DFT results

DFT (r2SCAN) run on Hf2ZrN2 (R-3m) finished: interband contribution to ε_2 at 3 eV = 8.8, interband contribution to ε_2 at 5 eV = 5.1
DFT (r2SCAN) run on Mg5Rh (C2/m) finished: interband contribution to ε_2 at 3 eV = 10, interband contribution to ε_2 at 5 eV = 2.6
DFT (r2SCAN) run on ScZr2N2 (Immm) finished: interband contribution to ε_2 at 3 eV = 9.7, interband contribution to ε_2 at 5 eV = 5.2
r2SCAN+rVV10 run on Y3BiSe2 (P-3m1) finished: interband contribution to ε_2 at 3 eV = 6.9, interband contribution to ε_2 at 5 eV = 6.7
DFT (r2SCAN) run on Y2Rh (Pnma) finished: interband contribution to ε_2 at 3 eV = 13, interband contribution to ε_2 at 5 eV = 6.8
DFT (r2SCAN) run on MoAs4 (C2/c) finished: interband contribution to ε_2 at 3 eV = 21, interband contribution to ε_2 at 5 eV = 14
r2SCAN+rVV10 run on La4Te7 (P-42m) finished: interband contribution to ε_2 at 3 eV = 9.1, interband contribution to ε_2 at 5 eV = 11
r2SCAN+rVV10 run on Y3PtTe (P21/m) finished: interband contribution to ε_2 at 3 eV = 6.3, interband contribution to ε_2 at 5 eV = 8.8
DFT (r2SCAN) run on CoPdP (P4/nmm) finished: interband contribution to ε_2 at 3 eV = 12, interband contribution to ε_2 at 5 eV = 9.5
DFT (r2SCAN) run on Rh6Zn5B (Immm) finished: interband contribution to ε_2 at 3 eV = 13, interband contribution to ε_2 at 5 eV = 5.1
DFT (r2SCAN) run on Sc2Pd9Ag (P4/mmm) finished: interband contribution to ε_2 at 0.5 eV = 75, interband contribution to ε_2 at 0.75 eV = 36, interband contribution to ε_2 at 1 eV = 22, interband contribution to ε_2 at 1.25 eV = 21, interband contribution to ε_2 at 1.5 eV = 20, interband contribution to ε_2 at 2 eV = 21
DFT (r2SCAN) run on NaYbSe2 (R-3m) finished: interband contribution to ε_2 at 3 eV = 0.79, interband contribution to ε_2 at 5 eV = 4.0
DFT (r2SCAN) run on BaRh5Si3 (Cmcm) finished: interband contribution to ε_2 at 0.5 eV = 74, interband contribution to ε_2 at 0.75 eV = 56, interband contribution to ε_2 at 1 eV = 40, interband contribution to ε_2 at 1.25 eV = 30, interband contribution to ε_2 at 1.5 eV = 22, interband contribution to ε_2 at 2 eV = 20
DFT (r2SCAN) run on YScInGa (P4mm) finished: interband contribution to ε_2 at 0.5 eV = 20, interband contribution to ε_2 at 0.75 eV = 26, interband contribution to ε_2 at 1 eV = 39, interband contribution to ε_2 at 1.25 eV = 39, interband contribution to ε_2 at 1.5 eV = 29, interband contribution to ε_2 at 2 eV = 24
DFT (r2SCAN) run on Mn11Si5 (Pm-3m) finished: interband contribution to ε_2 at 3 eV = 24, interband contribution to ε_2 at 5 eV = 8.1
DFT (r2SCAN) run on Ta4MnNi (I422) finished: interband contribution to ε_2 at 0.5 eV = 93, interband contribution to ε_2 at 0.75 eV = 64, interband contribution to ε_2 at 1 eV = 51, interband contribution to ε_2 at 1.25 eV = 40, interband contribution to ε_2 at 1.5 eV = 36, interband contribution to ε_2 at 2 eV = 26
DFT (r2SCAN) run on SrCaPd2Sn4 (Amm2) finished: interband contribution to ε_2 at 3 eV = 14, interband contribution to ε_2 at 5 eV = 6.0
DFT (r2SCAN) run on Sc2VC3 (Pbam) finished: interband contribution to ε_2 at 0.5 eV = 38, interband contribution to ε_2 at 0.75 eV = 36, interband contribution to ε_2 at 1 eV = 25, interband contribution to ε_2 at 1.25 eV = 17, interband contribution to ε_2 at 1.5 eV = 13, interband contribution to ε_2 at 2 eV = 12
DFT (r2SCAN) run on YAuZn4 (Cmcm) finished: interband contribution to ε_2 at 3 eV = 9.8, interband contribution to ε_2 at 5 eV = 7.0
DFT (r2SCAN) run on Y2Al3Ge (Pmm2) finished: interband contribution to ε_2 at 3 eV = 15, interband contribution to ε_2 at 5 eV = 8.0
DFT (r2SCAN) run on HfTiCuAu (P4mm) finished: interband contribution to ε_2 at 0.5 eV = 5.3, interband contribution to ε_2 at 0.75 eV = 11, interband contribution to ε_2 at 1 eV = 29, interband contribution to ε_2 at 1.25 eV = 23, interband contribution to ε_2 at 1.5 eV = 26, interband contribution to ε_2 at 2 eV = 29
DFT (r2SCAN) run on YNiGaGe2 (Cmmm) finished: interband contribution to ε_2 at 3 eV = 15, interband contribution to ε_2 at 5 eV = 12
DFT (r2SCAN) run on CaPd4As2 (P42/mnm) finished: interband contribution to ε_2 at 3 eV = 7.9, interband contribution to ε_2 at 5 eV = 5.4
DFT (r2SCAN) run on Ta4Nb4W (I4/mmm) finished: interband contribution to ε_2 at 0.5 eV = 129, interband contribution to ε_2 at 0.75 eV = 40, interband contribution to ε_2 at 1 eV = 15, interband contribution to ε_2 at 1.25 eV = 11, interband contribution to ε_2 at 1.5 eV = 12, interband contribution to ε_2 at 2 eV = 14
DFT (r2SCAN) run on Y3Rh2Zn9 (Immm) finished: interband contribution to ε_2 at 0.5 eV = 101, interband contribution to ε_2 at 0.75 eV = 56, interband contribution to ε_2 at 1 eV = 46, interband contribution to ε_2 at 1.25 eV = 33, interband contribution to ε_2 at 1.5 eV = 26, interband contribution to ε_2 at 2 eV = 14
r2SCAN+rVV10 run on La2BiS (R-3m) finished: interband contribution to ε_2 at 3 eV = 9.1, interband contribution to ε_2 at 5 eV = 7.3
DFT (r2SCAN) run on NiCu2Ga8 (C2/m) finished: interband contribution to ε_2 at 0.5 eV = 146, interband contribution to ε_2 at 0.75 eV = 76, interband contribution to ε_2 at 1 eV = 67, interband contribution to ε_2 at 1.25 eV = 51, interband contribution to ε_2 at 1.5 eV = 40, interband contribution to ε_2 at 2 eV = 25
DFT (r2SCAN) run on MgZrPt6 (P4/mmm) finished: interband contribution to ε_2 at 0.5 eV = 24, interband contribution to ε_2 at 0.75 eV = 31, interband contribution to ε_2 at 1 eV = 33, interband contribution to ε_2 at 1.25 eV = 29, interband contribution to ε_2 at 1.5 eV = 28, interband contribution to ε_2 at 2 eV = 28
DFT (r2SCAN) run on Y4Al5Si2 (P2/m) finished: interband contribution to ε_2 at 3 eV = 14, interband contribution to ε_2 at 5 eV = 8.0
DFT (r2SCAN) run on CuGa2Se4 (P-42m) finished: interband contribution to ε_2 at 0.5 eV = 8.7, interband contribution to ε_2 at 0.75 eV = 4.2, interband contribution to ε_2 at 1 eV = 1.8, interband contribution to ε_2 at 1.25 eV = 1.2, interband contribution to ε_2 at 1.5 eV = 1.6, interband contribution to ε_2 at 2 eV = 1.4
DFT (r2SCAN) run on ZrCu3Zn (P21/m) finished: interband contribution to ε_2 at 0.5 eV = 95, interband contribution to ε_2 at 0.75 eV = 58, interband contribution to ε_2 at 1 eV = 40, interband contribution to ε_2 at 1.25 eV = 37, interband contribution to ε_2 at 1.5 eV = 27, interband contribution to ε_2 at 2 eV = 18
DFT (r2SCAN) run on Sr3Cu2Sn4 (C2/m) finished: interband contribution to ε_2 at 3 eV = 11, interband contribution to ε_2 at 5 eV = 6.0